Computed values

compound & space group & functional & remark & result \\
\hline
YScCu2Ga2 & P-3m1 & r²SCAN+SOC & - & conventional cell volume (6 atoms) 106.6 Å³ \\
monoclinic PbZnCd2SSe3 & Pm & BLYP & - & conventional cell volume (Z = 1) 245.6 Å³ \\
super-Cmcm InSb & - & MACE-MPA-0 (machine-learned potential) & doubtful: it relaxed to a cell whose proportions differ from the given one's by over 8% & conventional cell volume (Z = 12) 705.1 Å³; volume per atom 29.38 Å³ \\
RbBiCl3F & Cm & DFT (r2SCAN) & - & conventional cell volume (12 atoms) 366.9 Å³ \\
Na3As-type Li3P & - & DFT-PBE & - & conventional cell volume (Z = 2) 118.4 Å³ \\
Y3GeSe2 & Immm & r²SCAN+rVV10 & - & conventional cell volume 292.4 Å³; number of atoms in the cell 12 \\
monoclinic In2HfBr2I4 & C2/m & DFT-PBEsol & - & conventional cell volume (Z = 2) 639.0 Å³ \\
wurtzite InAs & P63mc & r²SCAN+D3(BJ) & - & conventional cell volume (Z = 2) 112.0 Å³ \\
Ag & Fm-3m & DFT (r2SCAN) & - & conventional cell volume 69.10 Å³; number of atoms in the cell 4 \\
Sr2Pd3O8 & R-3m & DFT-PBE & - & conventional cell volume (hexagonal axes, Z = 3) 560.4 Å³ \\
Ge2Cu3ZnO6 & P4mm & r²SCAN+rVV10 & - & conventional cell volume 157.4 Å³; number of formula units Z 1; volume per atom 13.12 Å³ \\
MgNiIr & Imma & DFT (r2SCAN) & - & conventional cell volume (Z = 4) 173.4 Å³ \\
Zn2SeS & P-4m2 & rSCAN & - & conventional cell volume 83.86 Å³; number of formula units Z 1 \\
orthorhombic V6CN5 & Amm2 & hybrid DFT (HSE06) & - & conventional cell volume 217.2 Å³; number of atoms in the cell 24; volume per atom 9.049 Å³ \\
Sc4ZrZn5 & P4/mmm & DFT (r2SCAN) & - & conventional cell volume (10 atoms) 184.4 Å³; volume per atom 18.44 Å³ \\
Cu2CdSiSe2Te2 & C2 & hybrid DFT (HSE06) & - & conventional cell volume 406.4 Å³; number of formula units Z 2 \\